| crystal | space group | functional | cell volume V [Å³] | number of formula units Z |
|---|---|---|---|---|
| TaTiSe4 | P2/m | r2SCAN+D4 | 134.7 | 1 |